orthorhombic NaHf2N3 (space group Cmcm, No. 63) by r2SCAN meta-GGA → calculated band gap 1.04 eV
trigonal PtNiAl3 (space group P3m1, No. 156), (11-20)-oriented surface, thickness t = 6.2 Å by DFT (PBEsol) → density of states within about 0.2 eV of the Fermi level 0.475 states/eV per atom
cubic Nb6PtCu (space group Pm-3, No. 200) by r2SCAN meta-GGA → net moment 0.00 μB/atom
monoclinic Ta5Nb2MoC8 (space group C2/m, No. 12) by r2SCAN meta-GGA → density of states within about 0.4 eV of the Fermi level 0.321 states/eV per atom
monoclinic LiMn2P3O10 (space group P2_1/m, No. 11) by HSE06 hybrid DFT → sizes of the largest moments within atomic spheres (Mn) 4.26 μB
SrFeCoP2 (space group I-4m2) by r2SCAN meta-GGA → elastic constant (C11) 246 GPa, elastic constant (C12) 65.2 GPa, elastic constant (C13) 59.6 GPa, elastic constant (C33) 124 GPa, elastic constant (C44) 49.2 GPa, elastic constant (C66) 108 GPa
monoclinic BAsO3 (space group P2_1/c, No. 14) by r²SCAN+rVV10 → electron mass (at 20° from the normal to the bc plane) 1.0 m_e, electron mass (along b) 1.1 m_e, electron mass (at 11° from [10−1]) 1.7 m_e
NbPt2 (space group Immm), (011) surface, ending in Pt over Nb by r2SCAN meta-GGA → tensile surface stress averaged over directions 3.4 N/m